tetragonal TiNbCu2 (space group P4/mmm) by r²SCAN+D3(BJ) => cell volume V 56.12 Å³, number of atoms in the cell 4, volume per atom 14.03 Å³
rhombohedral CaGeSi (space group R3m) by r²SCAN => cell volume (hexagonal axes) 208.0 Å³, number of atoms in the cell 9
NaBSe2 (space group I-42d) by HSE => unit-cell volume 314.2 Å³, number of formula units Z 4
Hf6Zn4InPb (space group I4/mmm) by GGA-PBEsol => cell volume V 450.6 Å³, number of formula units Z 2, volume per atom 18.78 Å³
HfZr2NbN4 (space group I4/mmm) by r²SCAN => unit cell volume (16 atoms) 185.9 Å³
18R-zinc(II) sulfide by PET-MAD-S 1.6 (machine-learned potential) => volume of the unit cell (hexagonal axes) 705.2 Å³, number of formula units Z 18
Sc2S5 (space group C2/c) by r²SCAN+rVV10 => unit-cell volume 536.2 Å³, number of atoms in the cell 28, volume per atom 19.15 Å³
PuBrF (space group P4/nmm) by r²SCAN+U => cell volume 130.0 Å³, number of atoms in the cell 6
L12 LiAl3 by PBE0 => unit-cell volume (Z = 1) 64.64 Å³
monoclinic ordered Sn0.25Si0.75O2 (space group P2/m) by GGA-PBEsol => unit cell volume 106.5 Å³, number of atoms in the cell 12
L12-ordered CuAu3 by r²SCAN => cell volume (4 atoms) 64.48 Å³
rhombohedral Ag3Bi3ZrS8 (space group R-3m) by HSE => unit cell volume (hexagonal axes, 45 atoms) 1049 Å³
cubic MoZn7 (space group Fm-3m) by r²SCAN => unit-cell volume (32 atoms) 457.0 Å³
trigonal CsTlPbBr6 (space group P312) by r²SCAN+rVV10 => volume of the conventional unit cell 371.8 Å³, number of formula units Z 1
cubic NiInCr4S8 (space group F-43m) by r²SCAN => cell volume V 1012 Å³, number of atoms in the cell 56, volume per atom 18.07 Å³
monoclinic TaMo2ReS8 (space group P2/m) by rev-vdW-DF2 => unit cell volume 213.8 Å³, number of formula units Z 1, volume per atom 17.82 Å³
orthorhombic Sn4CGe3 (space group Amm2) by GGA-PBEsol => cell volume 404.1 Å³, number of formula units Z 2
tetragonal Pb4HgS3Se2 (space group I4mm) by PET-OMat-S (machine-learned potential) => cell volume V (20 atoms) 546.6 Å³
B1 indium(III) nitride by rSCAN => unit-cell volume (8 atoms) 100.4 Å³, volume per atom 12.55 Å³
monoclinic SiBr2Cl (space group C2/m) by BEEF-vdW => cell volume V 579.6 Å³, number of formula units Z 4
tetragonal Na2CdGeSe4 (space group I-42m) by r²SCAN => volume of the unit cell (16 atoms) 390.5 Å³
rhombohedral Ba2PbB6O12 (space group R-3) by r²SCAN => cell volume (hexagonal axes, Z = 3) 844.8 Å³
rock-salt NaBr (space group Fm-3m) by GGA-PBE => unit-cell volume (8 atoms) 219.7 Å³, volume per atom 27.47 Å³
Cs3Cu2I5 (space group Pnma) by optB88-vdW => cell volume V 1674 Å³, number of atoms in the cell 40, volume per atom 41.86 Å³
monoclinic BaSbAsP (space group C2) by MACE-MPA-0 (machine-learned potential) => unit cell volume (Z = 4) 476.2 Å³
orthorhombic Ag2AsO4 (space group Fddd) by r²SCAN => unit-cell volume 757.7 Å³, number of atoms in the cell 56, volume per atom 13.53 Å³
KAs2 (space group Fd-3m) by GGA-PBEsol => unit cell volume 558.9 Å³, number of atoms in the cell 24
BaGaH5 (space group F-43m) by GGA-PBEsol => volume of the unit cell (28 atoms) 320.5 Å³
Tl2BaSe2 (space group R-3m) by optB88-vdW => unit cell volume (hexagonal axes, Z = 3) 516.9 Å³
TaNb3Ni8Cu4 (space group Fmm2) by GGA-PBEsol => unit-cell volume 782.0 Å³, number of formula units Z 4, volume per atom 12.22 Å³
monoclinic RbTl2Cr3O12 (space group C2/m) by r²SCAN+rVV10 => unit cell volume 1167 Å³, number of atoms in the cell 72, volume per atom 16.21 Å³
monoclinic CoNi2Al3 (space group P2_1/m) by GGA-PBE => unit cell volume (Z = 2) 144.2 Å³